Computed values

rhombohedral UNi4Pt (space group R3m, no. 160); r2SCAN-L (remark: doubtful: it includes the strain energy of another functional's geometry); ΔH_mix relative to UPt5 (F-43m) and UNi5 (F-43m): 3.428 meV atom⁻¹